With PBEsol, we obtain for Al6NiCuRh4 (C2/m) a cell volume V (24 atoms) of 310.5 Å³.
Calculations on SnGe2Si2 (P1) with PBEsol (remark: doubtful: it relaxed to a cell whose proportions differ from the given one's by over 8%) yield a cell volume V of 473.4 Å³, a number of atoms in the cell of 20 and a volume per atom of 23.67 Å³.